- SrPd5Bi2 [Immm]: DFT-PBEsol volume of the conventional unit cell (16 atoms) 332.8 Å³
- LaYHfSe5 [Pmc21]: r²SCAN+rVV10 volume of the conventional unit cell 393.8 Å³, number of formula units Z 2
- Sn4S7Se [No. 160]: DFT-PBE volume of the conventional unit cell (hexagonal axes) 895.5 Å³, number of atoms in the cell 36
- V2W8Mo2O35 [No. 5]: r²SCAN+rVV10 volume of the conventional unit cell 1260 Å³, number of atoms in the cell 94